Calculations on RbMg(SO4)2 (P-3) with r2SCAN yield a magnetic moment per atom of 0.08 μB/atom.

Calculations on LaYAuGa (F-43m) with r2SCAN yield a wavelength of the dip in R(λ) of 620 nm and a minimum reflectance of the dip of 51 %.

With PET-OMat-S (machine-learned potential), we obtain for Pu<sub>4</sub>BiAs<sub>3</sub> (Pm-3m) (remark: without LO-TO splitting) a highest phonon wavenumber at q = 0 (without LO–TO splitting) of 159 cm⁻¹.

With r2SCAN+rVV10, we obtain for cubic ZnS(110) on an antiperovskite K<sub>3</sub>AuO(110) substrate an ideal work of separation of 1.00 J/m², a minimum atom–atom distance between film and substrate of 1.87 Å and an interfacial dipole energy of 3.87 eV.

Calculations on K3SnTe3 (P21/c) with r2SCAN+rVV10 yield an effective mass of electrons normal to the (100) plane of 0.68 m₀, an effective electron mass in the b direction of 0.99 m₀ and a c-axis electron effective mass of 3.3 m₀.

With r2SCAN shifted to the HSE06 gap, we obtain for MgZnS2 (Pmc21) a direct-transition absorption onset at α = 1 × 10⁴ cm⁻¹ of 3.91 eV, a computed onset–gap separation (E<sub>onset</sub> − E<sub>gap</sub>) of 0.02 eV, a direct-transition absorption onset at α = 10 × 10⁴ cm⁻¹ of 4.99 eV, an α at 589 nm (direct transitions only) of 0.00 per μm and a theoretical maximum power conversion efficiency of a 0.5 μm thick solar cell from direct absorption of 0.1 %.

Calculations on v<sub>Cu</sub> in 2H-YCuO<sub>2</sub> with r2SCAN with HSE06 band edges (remark: further charges may be stable) yield a zero-phonon line energy E<sub>ZPL</sub> for capture of an electron by the defect with charge 0 of 3.37 eV, a relaxation energy for electron capture in charge state 0 of 0.52 eV, a ⟨ħω⟩ (e⁻ capture, initial q = 0) of 60 meV, a lower limit of the Huang-Rhys parameter for electron capture at q = 0 of 8.8, a configuration-coordinate crossing-point barrier for electron capture by the 0 charge state of 3.85 eV and a free-to-bound emission peak (radiative electron capture, initial q = 0) of 2.84 eV.

With r2SCAN, we obtain for BaPt<sub>2</sub>GaGe (P4/nmm) an unscreened free-electron (Drude) plasma energy of 4.48 eV, a lowest principal unscreened plasma frequency of 3.28 eV, a lowest plasmon energy of 12.35 eV, a Q<sub>LSP</sub> (−ε′/ε″) at 633 nm of 0.37, a fraction of incident sunlight absorbed by an opaque specimen of 38 % and a fraction of daylight transmitted by a 10-nm-thick film of 35 %.

Calculations on amorphous Ga28Ge28Se44 with r2SCAN+rVV10 (remark: a learned potential made the glass) yield a dielectric constant (electronic part) of 11.6 and a static dielectric constant of 19.8.

With r2SCAN+U, we obtain for SrFeO<sub>2</sub>Br (C2/m) a hull distance of 19 meV/atom and a D<sub>calc</sub> of 4.43 g/cm^3.

With r2SCAN, we obtain for the 193Ir Mössbauer resonance in BaIrO<sub>5</sub> (P-1) an Ir isomer shift relative to Ir metal of 2.43 mm/s.

With r2SCAN+rVV10, we obtain for Ra<sub>2</sub>ThS<sub>4</sub> (Pbam) a hull distance of 13 meV/atom, a crystal binding energy relative to isolated atoms of 5.48 eV/atom, a D<sub>calc</sub> of 6.01 g/cm^3 and a formation energy with SOC of -2.331 eV/atom.